First-principles data

r²SCAN+U predicts that Na2CeYO4 (space group P2/m) has a net magnetic moment of 0.00 μB per atom.
PBEsol gives ZrTiSn2Se2 (space group P4mm) a volume of 20.6 Å³ per atom.
r2SCAN predicts that Ga3Cm(BO3)4 (space group R32) has a field gradient Vzz (Ga) of -1.08 ×10²¹ V/m², a field gradient's asymmetry (Ga) of 0.62, a quadrupole coupling size (Ga) of 4.48 MHz and a highest NQR line (Ga) of 2.38 MHz.
r2SCAN predicts that the (010) surface of Y2Cu(SO4)2(TeO3)2 (space group P-1) (ending in O over O and Te) has an outer atoms move out from slab middle (O) of -0.17 Å.
r2SCAN gives the (010) surface of Pd4B (space group C2/c) (ending in 2 Pd over B) a tensile surface stress averaged over directions of 1.3 N/m.
HSE06 with spin–orbit coupling gives electrons in orthorhombic SrAlH5 (space group No. 57) a Seebeck coefficient at 600 K (doping 1e+18 per cm³) of -548 μV/K, a Seebeck coefficient at 600 K (doping 1e+19 per cm³) of -351 μV/K, a Seebeck coefficient at 600 K (doping 1e+20 per cm³) of -167 μV/K and a Seebeck coefficient at 600 K (doping 1e+21 per cm³) of -52 μV/K.
r²SCAN+D4 predicts that cubic Ni2VGa (space group No. 225) has a formation energy of -0.32 eV per atom.
r²SCAN+rVV10 gives P-3m1 PtTe2(0001) on C2/m NbAs2(20-1) a work of separation of 0.68 J/m², a shortest distance across of 2.72 Å and a contact potential of -0.61 eV.
r²SCAN+rVV10 predicts that a-Ge31As37S32 (remark: a learned potential made the glass) has an electronic dielectric constant of 10.1 and a static dielectric constant of 15.5.
r²SCAN+U+rVV10 gives orthorhombic NiCo2O6 (space group No. 64) (remark: has imaginary modes) a most imaginary phonon frequency of -28 cm-1, a highest phonon frequency of 708 cm-1 and a highest longitudinal phonon frequency at gamma of 708 cm-1.
r²SCAN+U gives terbium iron garnet (Tb3Fe5O12) (remark: 4f levels left out) an energy above hull of 0.0 meV/atom, a density of 6.58 g/cm³ and a net moment without 4f moments of 5 μB per formula unit. Measurements on it find a density of 6.55 g/cm³ (garnet, X-ray density).
SCAN predicts that CaAuSi (space group P4/nmm) has a volume of 21.5 Å³ per atom.
HSE06 predicts that the Cu 2p3/2 core level of Ca3CuRhO6 (space group C2/c) has a binding energy from the valence band top of 929.61 eV.
r2SCAN gives HfTiNb14 (space group Cmmm) a permittivity at 633 nm (ε1) of -5.1 and a permittivity at 633 nm (ε2) of 15.
r²SCAN+U gives triclinic BaCo2(P2O7)2 (space group No. 2) an electron mass (at 28° from [1−10]) of 44 m_e.
r2SCAN gives orthorhombic Ca5LaTl6 (space group No. 65) an interband ε2 (3 eV) of 7.3 and an interband ε2 (5 eV) of 5.6.